With PET-OMat-S (machine-learned potential), we obtain for Si3Ge4 [C2/m, #12] a cell volume V (Z = 4) of 621.4 Å³.
Calculations on LiCr2F6 [C2/c] with r2SCAN+U yield a unit cell volume (36 atoms) of 398.9 Å³.
With DFT-r2SCAN, we obtain for AuIn6Sn2 [P-62m, #189] a cell volume of 232.6 Å³ and a number of formula units Z of 1.
With DFT-PBEsol, we obtain for Zn2SSe [R3m, #160] a unit cell volume (hexagonal axes) of 249.6 Å³ and a number of atoms in the cell of 12.